When full-Heusler HfNi₂Sn in Fm3̄m is calculated with r²SCAN, the volume of the unit cell is 241.5 Å³ and the number of atoms in the cell is 16.

When Lu₄PdGa₁₂ in Im3̄m is calculated with r²SCAN, the cell volume (Z = 2) is 604.5 Å³.

When Ti₂MoPd in Fm3̄m is calculated with r²SCAN+SOC, the unit-cell volume (Z = 4) is 246.0 Å³.

When Mg₂SeBr₂ in P3̄m1 is calculated with r²SCAN+D4, the unit cell volume is 120.8 Å³ and the number of atoms in the cell is 5.

We ran MACE-MPA-0 (machine-learned potential) on InCu₃O₂ in R3̄m (remark: doubtful: it relaxed to a cell whose proportions differ from the given one's by over 8%) and found that its unit-cell volume (hexagonal axes) is 287.7 Å³ and its number of formula units Z is 3.

We ran PBEsol+D3(BJ) on RbAuO₂ in C2/m and found that its unit-cell volume (8 atoms) is 138.0 Å³ and its volume per atom is 17.25 Å³.

We ran PBEsol on La3InGe in Fmmm and found that its conventional cell volume is 1142 Å³ and its number of atoms in the cell is 40.

When RbOH·4H₂O in Cmm2 is calculated with r²SCAN+rVV10, the unit cell volume (Z = 2) is 241.2 Å³.

We ran TM on Sc2PtPd in P4/mmm and found that its unit cell volume (4 atoms) is 70.52 Å³.

When BaGaGe in P6̄m2 is calculated with WC, the conventional cell volume is 81.66 Å³ and the number of atoms in the cell is 3.

We ran Stillinger-Weber (force field) on Cd₅ZnSSe₅ in P3m1 and found that its conventional cell volume (12 atoms) is 314.7 Å³.

When MgSiAsP in I2₁2₁2₁ is calculated with optB86b-vdW, the conventional cell volume is 356.6 Å³, the number of formula units Z is 4 and the volume per atom is 22.29 Å³.

We ran MACE-MPA-0 (machine-learned potential) on La2GaInO6 in P4/mmm and found that its unit cell volume is 132.3 Å³ and its number of formula units Z is 1.

We ran r²SCAN+rVV10 on Pb5Sb2S8 in P-3m1 and found that its unit cell volume (Z = 1) is 382.5 Å³.

When UPt2Si2 in P4/nmm is calculated with PBE, the volume of the unit cell (Z = 2) is 175.6 Å³.

When Ni2Ga3 in P-3m1 is calculated with PBE, the volume of the conventional unit cell (Z = 1) is 70.79 Å³ and the volume per atom is 14.16 Å³.

We ran optB88-vdW on TaRh₂Cu in P4/mmm and found that its unit cell volume is 57.51 Å³ and its number of atoms in the cell is 4.

When Ta₂V₂Si₄As₃P in I4mm is calculated with PET-OMat-S (machine-learned potential), the unit cell volume is 363.1 Å³ and the number of formula units Z is 2.

We ran PW91 on WCu2Pt in P4/mmm and found that its unit-cell volume (Z = 1) is 56.76 Å³.

When Cd3HgS4 in P-43m is calculated with PET-OMAD-S (machine-learned potential), the unit-cell volume (8 atoms) is 199.0 Å³.

We ran HSE06 on CuAlSTe in C2 and found that its unit cell volume is 366.5 Å³ and its number of formula units Z is 4.

We ran r²SCAN+D3(BJ) on YSCl in Pmmn and found that its cell volume V is 158.8 Å³ and its number of atoms in the cell is 6.

We ran MACE-MPA-0 (machine-learned potential) on zincblende gallium phosphide and found that its unit cell volume (Z = 4) is 167.1 Å³.

When cubic perovskite barium stannate is calculated with PBE, the unit cell volume (Z = 1) is 72.75 Å³.